DFT results

Compound  Symmetry  Method  Remark  Magnetic moment per formula unit [μB]
NiPO3  C2/m  rev-vdW-DF2  not the ground state  2.0
WCoSi  Pnma, orthorhombic  r²SCAN  the magnetic order is undecided  0.00
thortveitite-type dicalcium diarsenate  -  r2SCAN+rVV10  -  0.00
VTaO4  F222, orthorhombic  HSE  not the ground state  0.00
CaCu5-type YCo5  -  LDA  -  6.44
CuTa2O6  Cmmm  rMS-RPBEl  another spin order may be lower  1.00
MgCd3O4  Pmn21, orthorhombic  HSE  -  0.00
SrZn2Si2  I4/mmm  r²SCAN  -  0.00
La4PdCoO8  C2/m, monoclinic  GGA-PBE  another spin order may be lower  2.33
YScIr2  Fm-3m  r²SCAN  -  0.00
RbAgZnS2  P21/c  r2SCAN+rVV10  -  0.00
IrPt2Cu2  P21/m, monoclinic  GGA-PBEsol  -  0.00
MgZn3O4  Pm-3m, cubic  r2SCANh  -  0.00
Co2Ir3NiAl6  Pm, monoclinic  r²SCAN  another spin order may be lower  1.66
Na2CdMoF8  C2/m, monoclinic  r2SCAN+U  -  2.00
silver(I) orthoborate-I  -  HSE  -  0.00
AgSnSbSe3  P3m1, trigonal  r2SCAN+rVV10  -  0.00
LuCoC2  Amm2, orthorhombic  revPBE+D3  -  0.00
Ti2VFe4Al  R-3m, rhombohedral  r²SCAN  -  0.00
Ca4N2Cl  R-3m, rhombohedral  r2SCAN+rVV10  -  0.00
Ti3CrC  P4/nmm, tetragonal  r²SCAN  the magnetic order is undecided  0.00
La2C2N  I41/amd, tetragonal  r²SCAN  -  0.00
SrPbRu2O6  I-42m, tetragonal  optB88-vdW  another spin order may be lower  2.75
MnFeF4  Cmmm  RPBE  another spin order may be lower  1.00
CsCl-type ZrIr  -  PBE0  -  0.45
KTcH7  I4/mmm, tetragonal  r²SCAN  -  0.00
Sr2Fe(PO4)3  C2/c, monoclinic  r2SCAN+U  -  0.00
CoNiAg2  P-6m2, hexagonal  LDA  another spin order may be lower  1.98
Sc5Mn2C7  Cmmm  r²SCAN  -  0.00
HgS2  Pnnm  r²SCAN  -  0.00
AuVF7  P1, triclinic  r2SCAN+U  -  0.00
CdZnGe2O6  R-3, rhombohedral  HSE  -  0.00